crystal & space group & case & functional & remark & result \\
\hline
Tm$_6$UO$_{12}$ & R$\bar{3}$ & N substituting for O (N$_{\mathrm{O}}$), 18f site at (0.03, 0.2, 0.89) & r2SCAN with HSE06 band edges & further charges may be stable & free-to-bound emission linewidth at 300 K (electron capture in charge state 0) 0.58 eV \\
Li$_4$SeO$_5$ & C2/c & C substituting for O (C$_{\mathrm{O}}$), 8f site at (0.09, 0.18, 0.93) & r2SCAN with HSE06 band edges & further charges may be stable & emission bandwidth at 300 K for hole capture by a center of charge 0 0.85 eV \\
Mg3MoN4 & Pmn21 & Dy on Mg's site, site 2a at 0 0.16 0 & r2SCAN with HSE06 band edges & further charges may be stable & emission bandwidth at 300 K for hole capture by a center of charge 0 0.58 eV \\
BaMg$_3$TiN$_4$ & Cm & missing Mg atom (v$_{\mathrm{Mg}}$), 2a position with (x, y, z) = (0.37, 0, 0.19) & r2SCAN with HSE06 band edges & further charges may be stable & free-to-bound emission linewidth at 300 K (electron capture in charge state -1) 0.47 eV \\
RbZr2(PO4)3 & R-3c & Sc on Zr's site & r2SCAN with HSE06 band edges & further charges may be stable & free-to-bound emission linewidth at 300 K (electron capture in charge state 0) 0.87 eV \\
tetragonal ErPO$_4$ & - & Mg substituting for Er (Mg$_{\mathrm{Er}}$) & r2SCAN with HSE06 band edges & further charges may be stable & free-to-bound emission linewidth at 300 K (electron capture in charge state 0) 0.79 eV \\
ordered Cd$_{0.5}$Zn$_{0.5}$S & Pmc2$_1$ & vanadium substituting for Zn & r2SCAN with HSE06 band edges & - & emission bandwidth at 300 K for hole capture by a center of charge 0 0.40 eV \\
Y$_2$ZnO$_4$ & C2/m & Li substituting for Zn (Li$_{\mathrm{Zn}}$) & r2SCAN with HSE06 band edges & - & free-to-bound emission linewidth at 300 K (electron capture in charge state 0) 0.70 eV \\
Sr3CaHf4O12 & Pm & N on O's site, site 2c at 0.71 0.29 0.69 & r2SCAN with HSE06 band edges & further charges may be stable & free-to-bound emission linewidth at 300 K (electron capture in charge state 0) 0.68 eV \\
Sr2MgH6 & P-3m1 & Cr on Mg's site & r2SCAN with HSE06 band edges & - & free-to-bound emission linewidth at 300 K (electron capture in charge state +4) 0.70 eV \\
GaNbO$_4$ & C2/m & missing O atom (v$_{\mathrm{O}}$), crystallographic site 4i, (x, y, z) = (0.14, 0, 0.02) & r2SCAN with HSE06 band edges & - & emission bandwidth at 300 K for hole capture by a center of charge 0 0.75 eV \\
beta-GeS$_2$ & - & Co substituting for Ge (Co$_{\mathrm{Ge}}$), 4e site (0.33, 0.15, 0.72) & r2SCAN+rVV10 with HSE06 band edges & - & free-to-bound emission linewidth at 300 K (electron capture in charge state 0) 0.42 eV \\
PtIn6Ge2O9 & Fm-3m & O vacancy, site 4b at 0.5 0.5 0.5 & r2SCAN with HSE06 band edges & further charges may be stable & emission bandwidth at 300 K for hole capture by a center of charge +1 0.42 eV \\
RbYS2 & R-3m & Rb on Y's site & r2SCAN+rVV10 with HSE06 band edges & further charges may be stable & free-to-bound emission linewidth at 300 K (electron capture in charge state -1) 0.41 eV \\
3R-MoSeS & - & missing Se atom (v$_{\mathrm{Se}}$) & r2SCAN+rVV10 with HSE06 band edges & - & emission bandwidth at 300 K for hole capture by a center of charge -1 0.17 eV \\
beta-GeSe$_2$ & - & As substituting for Ge (As$_{\mathrm{Ge}}$), 4e site (0.16, 0.5, 0.3) & hybrid DFT (HSE06) & - & free-to-bound emission linewidth at 300 K (electron capture in charge state +1) 0.43 eV \\
CaGa$_2$O$_4$ & Pna2$_1$ & N substituting for O (N$_{\mathrm{O}}$), 4a position with (x, y, z) = (0.09, 0.13, 0.52) & r2SCAN with HSE06 band edges & - & emission bandwidth at 300 K for hole capture by a center of charge -1 0.67 eV \\
BaSb$_2$B$_2$O$_7$ & R32 & Be substituting for B (Be$_{\mathrm{B}}$) & r2SCAN with HSE06 band edges & further charges may be stable & free-to-bound emission linewidth at 300 K (electron capture in charge state 0) 0.70 eV \\
rhombohedral Al$_4$C$_3$ & R$\bar{3}$m & C on the Al site (C$_{\mathrm{Al}}$), 6c (0, 0, 0.13) & r2SCAN with HSE06 band edges & - & emission bandwidth at 300 K for hole capture by a center of charge 0 0.35 eV \\
La$_3$Ga$_5$SnO$_{14}$ & P321 & Al substituting for Sn (Al$_{\mathrm{Sn}}$) & r2SCAN with HSE06 band edges & further charges may be stable; By its imaginary polar vibration the perfect crystal would distort at 0 K, and these numbers are for the undistorted form & free-to-bound emission linewidth at 300 K (electron capture in charge state 0) 0.70 eV \\
zircon-type YAsO$_4$ & - & Mg substituting for Y (Mg$_{\mathrm{Y}}$) & r2SCAN with HSE06 band edges & further charges may be stable & free-to-bound emission linewidth at 300 K (electron capture in charge state 0) 0.71 eV \\
alpha-quartz GeO2 & P3121 & Ga on Ge's site & r2SCAN with HSE06 band edges & - & free-to-bound emission linewidth at 300 K (electron capture in charge state 0) 0.70 eV \\
CdGa$_4$P$_4$S & R3m & F substituting for S (F$_{\mathrm{S}}$) & r2SCAN with HSE06 band edges & further charges may be stable & free-to-bound emission linewidth at 300 K (electron capture in charge state 0) 0.36 eV \\
ordered In$_{0.25}$Al$_{0.75}$As & P$\bar{4}$3m & As on the Al site (As$_{\mathrm{Al}}$) & r2SCAN with HSE06 band edges & - & free-to-bound emission linewidth at 300 K (electron capture in charge state +1) 0.24 eV \\